DFT results

We ran an optimally tuned hybrid (PBE-based, with a spin-orbit correction) on BaMg$_{2}$Sb$_{2}$ in P$\bar{3}$m1 and found that its calculated difference between the minimum direct gap and the fundamental gap with the optimally tuned hybrid functional is 0.77 eV.
We ran an optimally tuned hybrid (PBE-based, with a spin-orbit correction) on α-Na$_{2}$UO$_{4}$ and found that its calculated difference between the minimum direct gap and the fundamental gap with the optimally tuned hybrid functional is 0.02 eV.